DFT results

Zn2TeS (I-42d) was studied in r²SCANh, where its volume of the conventional unit cell equals 379.0 Å³, its number of formula units Z equals 4 and its volume per atom equals 23.69 Å³.
Within r²SCAN, Eu2B2O5 (P-1) is found to have a volume of the conventional unit cell (Z = 2) of 248.4 Å³.
LaYPdZn (Amm2) was studied in r²SCAN+SOC, where its volume of the conventional unit cell equals 198.4 Å³ and its number of atoms in the cell equals 8.
Within r²SCAN, BeCdZn2S4 (Cm) is found to have a volume of the conventional unit cell of 312.2 Å³ and a number of formula units Z of 2.
Within PET-OMat-S (machine-learned potential), L10 NiFe (P4/mmm) is found to have a volume of the conventional unit cell of 22.39 Å³, a number of formula units Z of 1 and a volume per atom of 11.19 Å³.
FeGa2O4 (I41/amd) was studied in r²SCAN+U+rVV10, where its volume of the conventional unit cell equals 294.0 Å³ and its number of formula units Z equals 4.
HfPd2Cu (Pmmn) was studied in PET-MAD-S 1.6 (machine-learned potential), where its volume of the conventional unit cell equals 121.6 Å³, its number of atoms in the cell equals 8 and its volume per atom equals 15.20 Å³.
A15 Zr3Au (Pm-3n) was studied in PET-OMat (a learned potential that was trained on PBE), at its own relaxed structure and not DFT's, where its volume of the conventional unit cell equals 169.3 Å³ and its number of atoms in the cell equals 8.
Within PBEsol, Rb3Ag3Sb2 (R-3m) is found to have a volume of the conventional unit cell (hexagonal axes, 24 atoms) of 780.5 Å³.
Within r²SCAN+rVV10, P8SeS3 (Cm) is found to have a volume of the conventional unit cell of 483.9 Å³ and a number of atoms in the cell of 24.
Re4S3Te5 (P3m1) was studied in rVV10, where its volume of the conventional unit cell equals 271.4 Å³ and its number of atoms in the cell equals 12.
TlAg(CN)2 (P4/mmm) was studied in r²SCAN, where its volume of the conventional unit cell equals 125.5 Å³, its number of formula units Z equals 1 and its volume per atom equals 20.91 Å³.